{"formula": "Al1 Cu1 S1 Te1", "sg": "No. 9", "case": "(001) in-plane biaxial strain of +1%", "xc": "evGW@r2SCAN", "computed band gap Eg [eV]": 2.25}
{"formula": "Si2Ge3C", "sg": "Cm", "xc": "DFT (PBEsol)", "computed band gap Eg [eV]": 0.00}
{"formula": "C6H6N4NiS2", "sg": "No. 19", "xc": "r2SCAN+rVV10", "computed band gap Eg [eV]": 2.21}
{"formula": "Ag2 S1 Se3 Si1 Zn1", "sg": "No. 8", "xc": "hybrid DFT (HSE06)", "computed band gap Eg [eV]": 1.61}
{"formula": "Al1 As1 In1 Sb1", "sg": "No. 17", "xc": "LDA (VWN)", "computed band gap Eg [eV]": 0.00}
{"formula": "LiNbO3-type ZnTiO3", "sg": "No. 161", "case": "(0001) in-plane biaxial strain of -1.5%", "xc": "DFT (PBEsol)", "computed band gap Eg [eV]": 2.86, "expt.": "unstrained ZnTiO3 (R-3): band gap 3.06 eV"}
{"formula": "GeNb2O6", "sg": "R3", "xc": "hybrid DFT (HSE06)", "computed band gap Eg [eV]": 3.04}
{"formula": "PrP2", "sg": "P21/c", "xc": "hybrid DFT (HSE06)", "remark": "4f levels left out", "computed band gap Eg [eV]": 0.00}